Simulation summary

Calculations on monoclinic Cd4Hg2Se4TeS (space group #8) with optB88-vdW yield a calculated band gap of 0.00 eV.

With r²SCAN, we obtain for rhombohedral Sc4AgAu2Zn (space group #166) a N(EF) including spin-orbit coupling of 0.61 per eV per atom.

Calculations on rhombohedral LaYSe2 (space group #166) with r²SCAN+rVV10 yield a R at λ = 450 nm of 17 %, a R at λ = 550 nm of 39 %, a R at λ = 633 nm of 53 % and a R at λ = 650 nm of 57 %.

Calculations on a chromium substitutional on zinc in orthorhombic ZnBe2S3 (space group #43) (growth conditions giving the lowest defect formation energy) with r²SCAN with HSE06 band edges yield a ΔHf (EF = E_VBM + Eg/2) of 1.04 eV.

With HISS, we obtain for orthorhombic Nb3Ru5Ni4 (space group #47) an electronic DOS in a window of about ±0.4 eV centered on the Fermi energy of 0.432 states/eV per atom.

With HSE06, we obtain for a (11-20) slab of rhombohedral TlO3Cl (space group #160) (11.9 Å thick film) a surface IP of 7.40 eV.

Calculations on orthorhombic RaUO3 (space group #74) with r²SCAN+U yield a Vzz at the Ra nucleus of -11.2 ×10²¹ V/m² and a radium electric field gradient (EFG) asymmetry parameter of 0.76.

Calculations on tetragonal Sc2Hf2Ag (space group #139) with r²SCAN yield a Vzz at the Sc nucleus of -0.76 ×10²¹ V/m², a scandium electric field gradient (EFG) asymmetry parameter of 0.00, a magnitude of the Sc quadrupole coupling constant of 4.05 MHz, a highest-frequency Sc NQR line of 0.868 MHz, a Vzz at the Hf nucleus of -1.73 ×10²¹ V/m² and a hafnium electric field gradient (EFG) asymmetry parameter of 0.00.

Calculations on tetragonal AgAu2GaTe4 (space group #121) with r²SCAN+rVV10 yield an optical absorption per unit volume of a small spherical particle in water between 400 and 700 nm of 13 μm²/μm³ and an optical absorption per unit volume of a small spherical particle in water between 700 and 1350 nm of 22 μm²/μm³.

Calculations on monoclinic KAgF5 (space group #12) with r²SCAN yield an imaginary part of the interband dielectric function at 0.5 eV of 0.00, an imaginary part of the interband dielectric function at 0.75 eV of 0.00, an imaginary part of the interband dielectric function at 1 eV of 0.01, an imaginary part of the interband dielectric function at 1.25 eV of 0.08, an imaginary part of the interband dielectric function at 1.5 eV of 0.22 and an imaginary part of the interband dielectric function at 2 eV of 0.33.

Calculations on Ag2VO2(AsO4) (space group P-1) with r²SCAN yield an effective mass of electrons at an angle of 7° to the crystallographic b axis of 1.2 m_0, a me* (16° from c*) of 7.1 m_0 and a conduction-band effective mass at 15° from the a axis of 19 m_0.

Calculations on tetragonal Rb2MgCdAs2 (space group #115) with r²SCAN+rVV10 yield an average volume per atom of 28.4 Å³ per atom.